First-principles data

| formula | symmetry | theory | result |
|---|---|---|---|
| SrZn2 | Imma | r2SCAN | superconducting gap 0.12 meV; London penetration depth 65 nm; coherence length 600 nm; Sommerfeld coefficient with phonon enhancement 5.4 mJ/(K² mol of formula units); states of both spins at Fermi level 0.50 per eV per atom; plasma energy 3.7 eV |
| tetragonal La2 O1 | P4/mmm | r2SCAN | superconducting gap 2.1 meV; gap spread 40 %; London penetration depth 58 nm; coherence length 20 nm; Sommerfeld coefficient with phonon enhancement 18 mJ/(K² mol of formula units); states of both spins at Fermi level 1.03 per eV per atom |
| orthorhombic N4 Y3 Zr1 | Cmmm | r2SCAN | superconducting gap 0.024 meV; London penetration depth 48 nm; coherence length 5900 nm; Sommerfeld coefficient with phonon enhancement 3.8 mJ/(K² mol of formula units); states of both spins at Fermi level 0.15 per eV per atom; plasma energy 4.8 eV |
| monoclinic Ta1 W1 | P21/m | r2SCAN | superconducting gap 0.069 meV; London penetration depth 32 nm; coherence length 1400 nm; Sommerfeld coefficient with phonon enhancement 5.1 mJ/(K² mol of formula units); states of both spins at Fermi level 0.76 per eV per atom; plasma energy 7.4 eV |
| orthorhombic Ca4 Ga3 Pt1 | Pmm2 | PBEsol + spin-orbit coupling | superconducting gap 0.028 meV; London penetration depth 69 nm; coherence length 2200 nm; Sommerfeld coefficient with phonon enhancement 17 mJ/(K² mol of formula units); states of both spins at Fermi level 0.64 per eV per atom; plasma energy 3.4 eV |
| tetragonal Au1 Ba1 Ge3 | I4mm | r2SCAN | superconducting gap 0.038 meV; London penetration depth 48 nm; coherence length 3700 nm; Sommerfeld coefficient with phonon enhancement 4.0 mJ/(K² mol of formula units); states of both spins at Fermi level 0.24 per eV per atom; plasma energy 4.9 eV |
| monoclinic Ge4 Ni3 | C2/m | r2SCAN | superconducting gap 0.053 meV; London penetration depth 51 nm; coherence length 1500 nm; Sommerfeld coefficient with phonon enhancement 10 mJ/(K² mol of formula units); states of both spins at Fermi level 0.43 per eV per atom; plasma energy 4.6 eV |
| orthorhombic La1 Pd1 | Cmcm | r2SCAN | superconducting gap 0.058 meV; London penetration depth 49 nm; coherence length 1400 nm; Sommerfeld coefficient with phonon enhancement 4.8 mJ/(K² mol of formula units); states of both spins at Fermi level 0.69 per eV per atom; plasma energy 4.8 eV |